First-principles data

Al4AuRhY2 in Amm2 by DFT-r2SCAN (remark: metallic, and in good metals electrons carry most of the heat) -> electronic thermal conductivity from the Wiedemann–Franz law at room temperature 24 W/mK, bulk/shear modulus ratio 1.74, compressional wave velocity 5.21 km s⁻¹, transverse acoustic velocity 2.97 km s⁻¹, Debye velocity 3.31 km s⁻¹, Debye temperature (Θ_D) 368 K, theoretical minimum κ_L 0.87 W/mK
Zn3Ca2 in Immm by DFT-r2SCAN (remark: metallic, and in good metals electrons carry most of the heat) -> electronic thermal conductivity from the Wiedemann–Franz law at room temperature 39 W/mK, bulk/shear modulus ratio 1.67, compressional wave velocity 4.43 km s⁻¹, transverse acoustic velocity 2.55 km s⁻¹, Debye velocity 2.83 km s⁻¹, Debye temperature (Θ_D) 299 K, theoretical minimum κ_L 0.67 W/mK
Ru2La2GeSi in P4mm by DFT-r2SCAN (remark: metallic, and in good metals electrons carry most of the heat) -> electronic thermal conductivity from the Wiedemann–Franz law at room temperature 11 W/mK, bulk/shear modulus ratio 1.86, compressional wave velocity 4.10 km s⁻¹, transverse acoustic velocity 2.29 km s⁻¹, Debye velocity 2.55 km s⁻¹, Debye temperature (Θ_D) 272 K, theoretical minimum κ_L 0.62 W/mK
BaNiRuGe2 in I-4m2 by DFT-r2SCAN (remark: metallic, and in good metals electrons carry most of the heat) -> electronic thermal conductivity from the Wiedemann–Franz law at room temperature 29 W/mK, bulk/shear modulus ratio 1.74, compressional wave velocity 4.21 km s⁻¹, transverse acoustic velocity 2.40 km s⁻¹, Debye velocity 2.67 km s⁻¹, Debye temperature (Θ_D) 289 K, theoretical minimum κ_L 0.66 W/mK
InBi (indium bismuthide) in P4/nmm, T/K = 300 by r²SCAN+rVV10 (remark: metallic, and in good metals electrons carry most of the heat; the lattice part leaves out scattering by electrons, so may be too high) -> κ_e at room temperature (Wiedemann–Franz, r2SCAN) 15 W/mK, lattice contribution to the thermal conductivity 1.5 W/mK, k_L (no isotope scattering) 1.5 W/mK, polycrystalline lattice thermal conductivity (100 nm grain size) 1.2 W/mK, lattice heat diffusivity 1.1 mm²/s, constant-volume volumetric heat capacity ρc_v 1.34 MJ/(m³ K), C_v-weighted anharmonic phonon linewidth as % of frequency 3.2; vs measured: thermal conductivity = 0.011 W/(cm K), or 1.1 W/(m K)
Ti2Ge in I4/mcm by DFT-r2SCAN (remark: metallic, and in good metals electrons carry most of the heat) -> electronic thermal conductivity from the Wiedemann–Franz law at room temperature 26 W/mK, bulk/shear modulus ratio 1.39, compressional wave velocity 6.86 km s⁻¹, transverse acoustic velocity 4.16 km s⁻¹, Debye velocity 4.59 km s⁻¹, Debye temperature (Θ_D) 541 K, theoretical minimum κ_L 1.3 W/mK
PtNb in P4/mmm by DFT-r2SCAN (remark: metallic, and in good metals electrons carry most of the heat) -> electronic thermal conductivity from the Wiedemann–Franz law at room temperature 75 W/mK, bulk/shear modulus ratio 2.02, compressional wave velocity 5.29 km s⁻¹, transverse acoustic velocity 2.89 km s⁻¹, Debye velocity 3.22 km s⁻¹, Debye temperature (Θ_D) 379 K, theoretical minimum κ_L 0.96 W/mK
V2CAs in P6_3/mmc by DFT-r2SCAN (remark: metallic, and in good metals electrons carry most of the heat) -> electronic thermal conductivity from the Wiedemann–Franz law at room temperature 25 W/mK, bulk/shear modulus ratio 1.66, compressional wave velocity 7.64 km s⁻¹, transverse acoustic velocity 4.41 km s⁻¹, Debye velocity 4.90 km s⁻¹, Debye temperature (Θ_D) 641 K, theoretical minimum κ_L 1.8 W/mK; vs measured: Debye temperature = 444 K (211 MAX phase, calorimetric)
ThSb2 in P4/nmm by r²SCAN+rVV10 (remark: metallic, and in good metals electrons carry most of the heat) -> κ_e at room temperature (Wiedemann–Franz, r2SCAN) 32 W/mK, bulk/shear modulus ratio 2.32, compressional wave velocity 3.76 km s⁻¹, transverse acoustic velocity 1.97 km s⁻¹, Debye velocity 2.20 km s⁻¹, Debye temperature (Θ_D) 212 K, theoretical minimum κ_L 0.45 W/mK
AgMn2Ti3 in P4/mmm by DFT-r2SCAN (remark: metallic, and in good metals electrons carry most of the heat) -> electronic thermal conductivity from the Wiedemann–Franz law at room temperature 25 W/mK, bulk/shear modulus ratio 2.59, compressional wave velocity 5.75 km s⁻¹, transverse acoustic velocity 2.90 km s⁻¹, Debye velocity 3.26 km s⁻¹, Debye temperature (Θ_D) 398 K, theoretical minimum κ_L 1.1 W/mK